crystal  space group  system  method  remark  result
rhombohedral BiSb$_3$Te$_6$  R3m, #160  valence-band holes  r2SCAN with spin–orbit coupling  The undoped crystal's own electrons and holes change the coefficient by 10 μV/K or more up to 10¹⁹ per cm³ at 300 K, up to 10¹⁹ at 600 K and up to 10²⁰ at 900 K, and the second set's often at heavier doping and lower temperature too. Those values hang on the gap, and on giving electrons and holes the same relaxation time. r2SCAN usually makes a gap too narrow. HSE06 gives these bands a gap of 0.13 eV  thermopower at 300 K for a doping level of 1e+18 cm⁻³ 223 μV K⁻¹; thermopower at 300 K for a doping level of 1e+19 cm⁻³ 259 μV K⁻¹; thermopower at 300 K for a doping level of 1e+20 cm⁻³ 110 μV K⁻¹
Cu3GaAl2Se6  C2  holes  r2SCAN with spin–orbit coupling  The undoped crystal's own electrons and holes change the coefficient by 10 μV/K or more up to 10¹⁸ per cm³ at 900 K, and the second set's often at heavier doping and lower temperature too. Those values hang on the gap, and on giving electrons and holes the same relaxation time. r2SCAN usually makes a gap too narrow. HSE06 gives these bands a gap of 1.87 eV  thermopower at 300 K for a doping level of 1e+18 cm⁻³ 498 μV K⁻¹; thermopower at 300 K for a doping level of 1e+19 cm⁻³ 310 μV K⁻¹; thermopower at 300 K for a doping level of 1e+20 cm⁻³ 164 μV K⁻¹; thermopower at 300 K for a doping level of 1e+21 cm⁻³ 68 μV K⁻¹
Ga2TiO5  Cmcm  electrons  r2SCAN with spin–orbit coupling  -  thermopower at 300 K for a doping level of 1e+18 cm⁻³ -560 μV K⁻¹; thermopower at 300 K for a doping level of 1e+19 cm⁻³ -363 μV K⁻¹; thermopower at 300 K for a doping level of 1e+20 cm⁻³ -178 μV K⁻¹; thermopower at 300 K for a doping level of 1e+21 cm⁻³ -64 μV K⁻¹
Sc2AlF9  P-3m1  holes  r2SCAN with spin–orbit coupling  -  thermopower at 300 K for a doping level of 1e+18 cm⁻³ 815 μV K⁻¹; thermopower at 300 K for a doping level of 1e+19 cm⁻³ 617 μV K⁻¹; thermopower at 300 K for a doping level of 1e+20 cm⁻³ 419 μV K⁻¹; thermopower at 300 K for a doping level of 1e+21 cm⁻³ 220 μV K⁻¹
monoclinic CuCd$_2$GaS$_4$  Cm, #8  valence-band holes  HSE06 with spin–orbit coupling  -  thermopower at 300 K for a doping level of 1e+18 cm⁻³ 562 μV K⁻¹; thermopower at 300 K for a doping level of 1e+19 cm⁻³ 366 μV K⁻¹; thermopower at 300 K for a doping level of 1e+20 cm⁻³ 183 μV K⁻¹; thermopower at 300 K for a doping level of 1e+21 cm⁻³ 59 μV K⁻¹
cubic Yb$_4$Mg$_4$Fe$_3$H$_{22}$  P$\bar{4}$3m, #215  n-type carriers  HSE06 with spin–orbit coupling  -  thermopower at 300 K for a doping level of 1e+18 cm⁻³ -538 μV K⁻¹; thermopower at 300 K for a doping level of 1e+19 cm⁻³ -344 μV K⁻¹; thermopower at 300 K for a doping level of 1e+20 cm⁻³ -181 μV K⁻¹; thermopower at 300 K for a doping level of 1e+21 cm⁻³ -76 μV K⁻¹
cubic HfRuIrAl  F$\bar{4}$3m, #216  valence-band holes  r2SCAN with spin–orbit coupling  The undoped crystal's own electrons and holes change the coefficient by 10 μV/K or more up to 10¹⁹ per cm³ at 300 K, up to 10¹⁹ at 600 K and up to 10²⁰ at 900 K, and the second set's often at heavier doping and lower temperature too. Those values, of which some even have their sign reversed, hang on the gap, and on giving electrons and holes the same relaxation time. HSE06 gives these bands a gap of 0.49 eV  thermopower at 300 K for a doping level of 1e+18 cm⁻³ 18 μV K⁻¹; thermopower at 300 K for a doping level of 1e+19 cm⁻³ 106 μV K⁻¹; thermopower at 300 K for a doping level of 1e+20 cm⁻³ 54 μV K⁻¹
orthorhombic ordered Sr$_{0.5}$Ca$_{1.5}$Ge  Pmc2$_1$, #26  n-type carriers  HSE06 with spin–orbit coupling  -  thermopower at 300 K for a doping level of 1e+18 cm⁻³ -352 μV K⁻¹; thermopower at 300 K for a doping level of 1e+19 cm⁻³ -168 μV K⁻¹; thermopower at 300 K for a doping level of 1e+20 cm⁻³ -62 μV K⁻¹; thermopower at 300 K for a doping level of 1e+21 cm⁻³ -41 μV K⁻¹
AuAlS2  P63/mmc  electrons  r2SCAN with spin–orbit coupling  -  thermopower at 300 K for a doping level of 1e+18 cm⁻³ -438 μV K⁻¹; thermopower at 300 K for a doping level of 1e+19 cm⁻³ -245 μV K⁻¹; thermopower at 300 K for a doping level of 1e+20 cm⁻³ -87 μV K⁻¹; thermopower at 300 K for a doping level of 1e+21 cm⁻³ -20 μV K⁻¹
tetragonal ordered Hg$_{0.8}$Cd$_{0.2}$Te$_{0.2}$Se$_{0.8}$  I$\bar{4}$m2, #119  n-type carriers  r2SCAN with spin–orbit coupling  The undoped crystal's own electrons and holes change the coefficient by 10 μV/K or more up to 10¹⁸ per cm³ at 300 K, up to 10¹⁹ at 600 K and up to 10¹⁹ at 900 K, and the second set's often at heavier doping and lower temperature too. Those values hang on the gap, and on giving electrons and holes the same relaxation time. r2SCAN can close a real gap  thermopower at 300 K for a doping level of 1e+18 cm⁻³ -82 μV K⁻¹; thermopower at 300 K for a doping level of 1e+19 cm⁻³ -74 μV K⁻¹; thermopower at 300 K for a doping level of 1e+20 cm⁻³ -22 μV K⁻¹
trigonal ordered Ga$_{0.5}$Al$_{0.5}$N  P3m1, #156  n-type carriers  r2SCAN with spin–orbit coupling  -  thermopower at 300 K for a doping level of 1e+18 cm⁻³ -315 μV K⁻¹; thermopower at 300 K for a doping level of 1e+19 cm⁻³ -137 μV K⁻¹; thermopower at 300 K for a doping level of 1e+20 cm⁻³ -36 μV K⁻¹
Cs2NaHoCl6  Fm-3m  electrons  hybrid DFT (HSE06)  -  thermopower at 300 K for a doping level of 1e+18 cm⁻³ -640 μV K⁻¹; thermopower at 300 K for a doping level of 1e+19 cm⁻³ -443 μV K⁻¹; thermopower at 300 K for a doping level of 1e+20 cm⁻³ -250 μV K⁻¹; thermopower at 300 K for a doping level of 1e+21 cm⁻³ -95 μV K⁻¹
Zn(AsF6)2  P-1  electrons  r2SCAN with spin–orbit coupling  -  thermopower at 300 K for a doping level of 1e+18 cm⁻³ -459 μV K⁻¹; thermopower at 300 K for a doping level of 1e+19 cm⁻³ -265 μV K⁻¹; thermopower at 300 K for a doping level of 1e+20 cm⁻³ -101 μV K⁻¹; thermopower at 300 K for a doping level of 1e+21 cm⁻³ -24 μV K⁻¹
orthorhombic PtF$_4$  Fdd2, #43  valence-band holes  r2SCAN with spin–orbit coupling  The undoped crystal's own electrons and holes change the coefficient by 10 μV/K or more up to 10¹⁸ per cm³ at 900 K, and the second set's often at heavier doping and lower temperature too. Those values hang on the gap, and on giving electrons and holes the same relaxation time. r2SCAN usually makes a gap too narrow. HSE06 gives these bands a gap of 3.33 eV; The holes are so heavy that they may hop rather than move in bands, which the calculation assumes  thermopower at 300 K for a doping level of 1e+18 cm⁻³ 802 μV K⁻¹; thermopower at 300 K for a doping level of 1e+19 cm⁻³ 604 μV K⁻¹; thermopower at 300 K for a doping level of 1e+20 cm⁻³ 405 μV K⁻¹; thermopower at 300 K for a doping level of 1e+21 cm⁻³ 204 μV K⁻¹
triclinic C$_{16}$H$_8$Cl$_2$Cu$_2$N$_4$O$_2$  P$\bar{1}$, #2  n-type carriers  HSE06 with spin–orbit coupling  The electrons are so heavy that they may hop rather than move in bands, which the calculation assumes  thermopower at 300 K for a doping level of 1e+18 cm⁻³ -668 μV K⁻¹; thermopower at 300 K for a doping level of 1e+19 cm⁻³ -470 μV K⁻¹; thermopower at 300 K for a doping level of 1e+20 cm⁻³ -272 μV K⁻¹; thermopower at 300 K for a doping level of 1e+21 cm⁻³ -73 μV K⁻¹
monoclinic SrB$_2$S$_4$  P2$_1$/c, #14  n-type carriers  HSE06 with spin–orbit coupling  -  thermopower at 300 K for a doping level of 1e+18 cm⁻³ -608 μV K⁻¹; thermopower at 300 K for a doping level of 1e+19 cm⁻³ -410 μV K⁻¹; thermopower at 300 K for a doping level of 1e+20 cm⁻³ -223 μV K⁻¹; thermopower at 300 K for a doping level of 1e+21 cm⁻³ -77 μV K⁻¹